{"compound": "TiW7", "space_group": "P4/mmm", "method": "DFT-r2SCAN", "electron–phonon coupling constant λ": 0.17, "relative contribution of the three lowest phonon branches to λ [%]": 15, "SC transition temperature (Tc) [K]": 0.00, "anisotropic superconducting transition temperature [K]": 0.00, "electronic heat capacity coefficient renormalised by electron-phonon coupling [mJ/(K² mol of formula units)]": 7.6, "total DOS at the Fermi level (both spins) [per eV per atom]": 0.34}
{"compound": "Ta4NbRh", "space_group": "Cmmm, orthorhombic", "method": "PBEsol+SOC", "electron–phonon coupling constant λ": 0.26, "relative contribution of the three lowest phonon branches to λ [%]": 20, "SC transition temperature (Tc) [K]": 0.00, "anisotropic superconducting transition temperature [K]": 0.00, "electronic heat capacity coefficient renormalised by electron-phonon coupling [mJ/(K² mol of formula units)]": 9.3, "total DOS at the Fermi level (both spins) [per eV per atom]": 0.52}
{"compound": "Ti2InN", "space_group": "P63/mmc", "measured": "superconducting temperature 7.3 K (Cr2AlC type, polycrystal, resistivity)", "method": "DFT-r2SCAN", "electron–phonon coupling constant λ": 0.44, "relative contribution of the three lowest phonon branches to λ [%]": 9, "SC transition temperature (Tc) [K]": 1.0, "anisotropic superconducting transition temperature [K]": 1.8, "critical temperature Tc estimated with McMillan's equation [K]": 1.2, "critical temperature Tc estimated with the Allen–Dynes equation [K]": 1.2}
{"compound": "LaRh6Si4", "space_group": "P-6m2, hexagonal", "method": "DFT-r2SCAN", "electron–phonon coupling constant λ": 0.22, "relative contribution of the three lowest phonon branches to λ [%]": 14, "SC transition temperature (Tc) [K]": 0.00, "anisotropic superconducting transition temperature [K]": 0.00, "electronic heat capacity coefficient renormalised by electron-phonon coupling [mJ/(K² mol of formula units)]": 9.8, "total DOS at the Fermi level (both spins) [per eV per atom]": 0.31}
{"compound": "ThAu2", "space_group": "P6/mmm, hexagonal", "method": "DFT-r2SCAN", "electron–phonon coupling constant λ": 0.39, "relative contribution of the three lowest phonon branches to λ [%]": 42, "SC transition temperature (Tc) [K]": 0.11, "anisotropic superconducting transition temperature [K]": 0.13, "critical temperature Tc estimated with McMillan's equation [K]": 0.13, "critical temperature Tc estimated with the Allen–Dynes equation [K]": 0.13}
{"compound": "Y5GaSe4", "space_group": "I4/m", "method": "DFT-r2SCAN", "electron–phonon coupling constant λ": 0.29, "relative contribution of the three lowest phonon branches to λ [%]": 10, "SC transition temperature (Tc) [K]": 0.00, "anisotropic superconducting transition temperature [K]": 0.00, "electronic heat capacity coefficient renormalised by electron-phonon coupling [mJ/(K² mol of formula units)]": 9.4, "total DOS at the Fermi level (both spins) [per eV per atom]": 0.31}
{"compound": "Co3Ga2Ge", "space_group": "Cmmm", "method": "DFT-PBEsol", "electron-phonon mass enhancement parameter λ of minority-spin carriers": 0.13, "λtr (minority spin)": 0.16}
{"compound": "ZrHg3", "space_group": "Pm-3m, cubic", "measured": "superconducting temperature 3.28 K", "method": "DFT-r2SCAN", "electron–phonon coupling constant λ": 0.63, "relative contribution of the three lowest phonon branches to λ [%]": 30, "SC transition temperature (Tc) [K]": 1.6, "anisotropic superconducting transition temperature [K]": 1.9, "critical temperature Tc estimated with McMillan's equation [K]": 1.8, "critical temperature Tc estimated with the Allen–Dynes equation [K]": 1.9}
{"compound": "Pd5ZnSe", "space_group": "P4/mmm, tetragonal", "method": "DFT-r2SCAN", "electron–phonon coupling constant λ": 0.20, "relative contribution of the three lowest phonon branches to λ [%]": 42, "SC transition temperature (Tc) [K]": 0.00, "anisotropic superconducting transition temperature [K]": 0.00, "electronic heat capacity coefficient renormalised by electron-phonon coupling [mJ/(K² mol of formula units)]": 4.5, "total DOS at the Fermi level (both spins) [per eV per atom]": 0.23}
{"compound": "C15 EuRh2", "method": "DFT-PBEsol", "electron-phonon mass enhancement parameter λ of minority-spin carriers": 0.31, "λtr (minority spin)": 0.33}
{"compound": "ScTe2", "space_group": "Immm, orthorhombic", "method": "PBEsol+SOC", "electron–phonon coupling constant λ": 0.41, "relative contribution of the three lowest phonon branches to λ [%]": 24, "SC transition temperature (Tc) [K]": 0.26, "anisotropic superconducting transition temperature [K]": 0.29, "critical temperature Tc estimated with McMillan's equation [K]": 0.31, "critical temperature Tc estimated with the Allen–Dynes equation [K]": 0.32}
{"compound": "HfFe4Al8", "space_group": "I4/mmm, tetragonal", "method": "DFT-PBEsol", "electron-phonon mass enhancement parameter λ of minority-spin carriers": 0.38, "λtr (minority spin)": 0.32}
{"compound": "La2Rh3Si5", "space_group": "Ibam", "measured": "superconducting temperature 4.45 K (oI40 (Co3Si5U2 type))", "method": "DFT-r2SCAN", "electron–phonon coupling constant λ": 0.65, "relative contribution of the three lowest phonon branches to λ [%]": 21, "SC transition temperature (Tc) [K]": 3.4, "anisotropic superconducting transition temperature [K]": 3.7, "critical temperature Tc estimated with McMillan's equation [K]": 3.9, "critical temperature Tc estimated with the Allen–Dynes equation [K]": 4.0}
{"compound": "Sc2BC2", "space_group": "I4/mmm, tetragonal", "method": "DFT-r2SCAN", "electron–phonon coupling constant λ": 0.31, "relative contribution of the three lowest phonon branches to λ [%]": 21, "SC transition temperature (Tc) [K]": 0.00, "anisotropic superconducting transition temperature [K]": 0.00, "electronic heat capacity coefficient renormalised by electron-phonon coupling [mJ/(K² mol of formula units)]": 5.2, "total DOS at the Fermi level (both spins) [per eV per atom]": 0.34}
{"compound": "YNiGa4", "space_group": "Cmcm, orthorhombic", "method": "DFT-r2SCAN", "electron–phonon coupling constant λ": 0.45, "relative contribution of the three lowest phonon branches to λ [%]": 19, "SC transition temperature (Tc) [K]": 0.57, "anisotropic superconducting transition temperature [K]": 0.66, "critical temperature Tc estimated with McMillan's equation [K]": 0.66, "critical temperature Tc estimated with the Allen–Dynes equation [K]": 0.67}
{"compound": "Sn3Ge", "space_group": "P-4m2", "method": "PBEsol+SOC", "electron–phonon coupling constant λ": 0.05, "relative contribution of the three lowest phonon branches to λ [%]": 33, "SC transition temperature (Tc) [K]": 0.00, "anisotropic superconducting transition temperature [K]": 0.00, "electronic heat capacity coefficient renormalised by electron-phonon coupling [mJ/(K² mol of formula units)]": 0.72, "total DOS at the Fermi level (both spins) [per eV per atom]": 0.07}
{"compound": "LaTe3", "space_group": "Cmcm, orthorhombic", "method": "PBEsol+SOC", "electron–phonon coupling constant λ": 0.49, "relative contribution of the three lowest phonon branches to λ [%]": 18, "SC transition temperature (Tc) [K]": 0.70, "anisotropic superconducting transition temperature [K]": 0.83, "critical temperature Tc estimated with McMillan's equation [K]": 0.77, "critical temperature Tc estimated with the Allen–Dynes equation [K]": 0.78}
{"compound": "BaAuGe3", "space_group": "I4mm, tetragonal", "method": "PBEsol+SOC", "electron–phonon coupling constant λ": 0.36, "relative contribution of the three lowest phonon branches to λ [%]": 23, "SC transition temperature (Tc) [K]": 0.00, "anisotropic superconducting transition temperature [K]": 0.10, "electronic heat capacity coefficient renormalised by electron-phonon coupling [mJ/(K² mol of formula units)]": 4.0, "total DOS at the Fermi level (both spins) [per eV per atom]": 0.25}
{"compound": "DyCd2", "space_group": "P6/mmm", "method": "DFT-r2SCAN", "electron–phonon coupling constant λ": 0.66, "relative contribution of the three lowest phonon branches to λ [%]": 62, "superconducting Tc without 4f moments [K]": 1.6, "superconducting transition temperature from an anisotropic calculation without 4f moments [K]": 2.0, "superconducting transition temperature from the McMillan equation without 4f moments [K]": 1.8, "Allen–Dynes Tc neglecting 4f magnetic moments [K]": 1.8}